First-principles data

rhombohedral Au2 Ba6 Ir1 Pd1 in R3, no. 146 by r2SCAN meta-GGA -> shear modulus of elasticity 9.1 GPa, modulus of elasticity in tension 24.2 GPa, Poisson's ratio (μ) 0.33, calculated density 6.13 g cm⁻³, hydrostatic bulk modulus 24.1 GPa, universal anisotropy index A^U 0.21
monoclinic La2 Mo1 O6 in P21/c, no. 14 by r2SCAN meta-GGA -> pressure coefficient of the band gap dE_g/dP -19.9 meV/GPa, calculated dE_g/d ln V 1.38 eV, calculated slope of the minimum direct gap vs. ln(V/V_0) 0.39 eV, hydrostatic bulk modulus 69.4 GPa
hexagonal Mg1 P4 Ru6 in P-6m2, no. 187 by r2SCAN meta-GGA -> DOS(E_F) 0.39 per eV per atom
tetragonal Al2 Ca1 Ni1 Zn1 in I4mm, no. 107 by HSE06 hybrid DFT -> K_0 70 GPa
layered perovskite Sr2RuO4 in I4/mmm by PBE+D3 -> E_f -2.18 eV/atom
cubic Cl6 Fr2 Ga1 K1 in Fm-3m, no. 225 by HSE06+BSE -> binding energy E_b of the lowest-energy direct exciton 1.333 eV, energy of the lowest optically active exciton 4.023 eV, E_onset (α = 10 μm⁻¹) 3.897 eV, power reflection coefficient at 589 nm 8.498 %, real part of the complex refractive index at 589 nm 1.823
monoclinic Co1 Cu1 Hf4 P2 in Pm, no. 6 by r2SCAN meta-GGA -> E_f -0.90 eV/atom
tetragonal Ge2 Ir1 La1 Sn1 in I4mm, no. 107 by r2SCAN meta-GGA -> average volume per atom 21.7 A^3/atom
tetragonal Ru2 Ti3 Zn1 in P4/mmm, no. 123 by r2SCAN meta-GGA (remark: metallic, and in good metals electrons carry most of the heat) -> B/G ratio 1.92, longitudinal wave speed c_L 6.37 km s⁻¹, transverse sound velocity 3.53 km s⁻¹, average sound speed v_avg 3.93 km s⁻¹, Debye temperature (Θ_D) 478 K, lower limit of lattice thermal conductivity 1.2 W m-1 K-1
rhombohedral Ba2 Be2 O6 U1 in R-3m, no. 166 by r2SCAN+U -> E_f -3.17 eV/atom
rhombohedral Mo6 W1 in R-3m, no. 166 by PET-OMat-S (machine-learned potential) -> lowest optical-branch frequency at the BZ center (negative for an imaginary mode) 145.4 1/cm
monoclinic As1 Ga1 In3 P3 in Pm, no. 6, P = 2 GPa by PET-MAD-S 1.6 (machine-learned potential) -> lowest optical-branch frequency at the BZ center (negative for an imaginary mode) 56.41 1/cm